Within DFT (r2SCAN), MgPt3B [R-3m] is found to have a D(EF) of 0.19 per eV per atom.
Within DFT (r2SCAN), Pt₂Cu₃Zn₃ [#47] is found to have a D(EF) of 0.30 per eV per atom.
TiW [#59] was studied in DFT (r2SCAN), where its D(EF) equals 1.01 per eV per atom.
Within DFT (r2SCAN), Hf2CuGa [Amm2] is found to have a D(EF) of 0.76 per eV per atom.
Ca₃Pd₂Ge₇ [#65] was studied in DFT (r2SCAN), where its D(EF) equals 0.43 per eV per atom.
Within r²SCAN+rVV10, KNiAs [#12] is found to have a D(EF) of 0.54 per eV per atom.
CaEu₂Ag₃Pb₃ [#187] was studied in DFT (r2SCAN), where its D(EF) equals 0.52 per eV per atom.
SrAgGa₂Al [#119] was studied in DFT (r2SCAN), where its D(EF) equals 0.32 per eV per atom.